First-principles data

compound, space group, case, theory, result
Sb1 Si1 Te3, No. 148, at 600 K, r2SCAN+rVV10, wavenumber below which modes carry 50% of the heat in a polycrystal with 100 nm grains 31 cm^-1; wavenumber below which modes carry 90% of the heat in a polycrystal with 100 nm grains 86 cm^-1
Co1 F6 Ni1 Sr1, No. 163, at 300 K, r2SCAN+U, wavenumber below which modes carry 50% of the heat in a polycrystal with 100 nm grains 61 cm^-1; wavenumber below which modes carry 90% of the heat in a polycrystal with 100 nm grains 153 cm^-1
B2 Ba1 Ge1 O6, No. 148, at 600 K, r²SCAN, wavenumber below which modes carry 50% of the heat in a polycrystal with 100 nm grains 79 cm^-1; wavenumber below which modes carry 90% of the heat in a polycrystal with 100 nm grains 315 cm^-1
La1 Ni1 O4 Sr1, No. 63, at 300 K, r2SCAN+U, wavenumber below which modes carry 50% of the heat in a polycrystal with 100 nm grains 116 cm^-1; wavenumber below which modes carry 90% of the heat in a polycrystal with 100 nm grains 503 cm^-1
Bi1 Ca2 Ga1 O6, No. 14, at 300 K, r²SCAN, wavenumber below which modes carry 50% of the heat in a polycrystal with 100 nm grains 77 cm^-1; wavenumber below which modes carry 90% of the heat in a polycrystal with 100 nm grains 279 cm^-1
F6 Mg1 Mn2, No. 136, at 300 K, r2SCAN+U, wavenumber below which modes carry 50% of the heat in a polycrystal with 100 nm grains 87 cm^-1; wavenumber below which modes carry 90% of the heat in a polycrystal with 100 nm grains 215 cm^-1
K2NiP2, Cmcm, at 300 K, r²SCAN, wavenumber below which modes carry 50% of the heat in a polycrystal with 100 nm grains 54 cm^-1; wavenumber below which modes carry 90% of the heat in a polycrystal with 100 nm grains 116 cm^-1
γ-MnO(OH), P21/c, at 600 K, r2SCAN+U, wavenumber below which modes carry 50% of the heat in a polycrystal with 100 nm grains 124 cm^-1; wavenumber below which modes carry 90% of the heat in a polycrystal with 100 nm grains 290 cm^-1
BaCaSn, P4/nmm, at 600 K, r²SCAN, wavenumber below which modes carry 50% of the heat in a polycrystal with 100 nm grains 56 cm^-1; wavenumber below which modes carry 90% of the heat in a polycrystal with 100 nm grains 170 cm^-1
YCuW2O8, P2/c, at 300 K, r²SCAN, wavenumber below which modes carry 50% of the heat in a polycrystal with 100 nm grains 55 cm^-1; wavenumber below which modes carry 90% of the heat in a polycrystal with 100 nm grains 360 cm^-1
scandium sesquisulfide, No. 15, at 300 K, r²SCAN, wavenumber below which modes carry 50% of the heat in a polycrystal with 100 nm grains 82 cm^-1; wavenumber below which modes carry 90% of the heat in a polycrystal with 100 nm grains 215 cm^-1
BaGeSiS4, P21/m, at 600 K, r2SCAN+rVV10, wavenumber below which modes carry 50% of the heat in a polycrystal with 100 nm grains 36 cm^-1; wavenumber below which modes carry 90% of the heat in a polycrystal with 100 nm grains 165 cm^-1
Ho2 O2 Se1, No. 164, at 600 K, r²SCAN, wavenumber below which modes carry 50% of the heat in a polycrystal with 100 nm grains 92 cm^-1; wavenumber below which modes carry 90% of the heat in a polycrystal with 100 nm grains 153 cm^-1
LaNiBi, F-43m, at 600 K, r²SCAN, wavenumber below which modes carry 50% of the heat in a polycrystal with 100 nm grains 65 cm^-1; wavenumber below which modes carry 90% of the heat in a polycrystal with 100 nm grains 91 cm^-1
strontium gallium tantalate, No. 12, at 600 K, r²SCAN, wavenumber below which modes carry 50% of the heat in a polycrystal with 100 nm grains 148 cm^-1
Li4 O5 W1, No. 2, at 300 K, r²SCAN, wavenumber below which modes carry 50% of the heat in a polycrystal with 100 nm grains 67 cm^-1; wavenumber below which modes carry 90% of the heat in a polycrystal with 100 nm grains 410 cm^-1